Simulation summary

formula, symmetry, functional, dominant Raman mode frequency [cm^-1], integrated intensity of the strongest Raman line as a percentage of the total, absolute Raman efficiency of the dominant peak [×10⁻⁹ per cm per sr], combined scattering efficiency of all Raman-active modes [×10⁻⁹ per cm per sr], average electronic permittivity εel
Ag2GaSbSe4, "I-4, no. 82", r²SCAN+rVV10 and r²SCAN, 154, 37, 5200, 14000, 9.31
Ag2CdSiTeSe3, "Cm, no. 8", r²SCAN+rVV10 and r²SCAN, 204, 44, 4500, 10000, 7.74
InAl11O17, P63/mmc, DFT-r2SCAN, 256, 13, 5.8, 45, 3.07
ordered LiTa0.25Nb0.75O3, "R3, no. 146", DFT-r2SCAN, 619, 18, 870, 4900, 4.86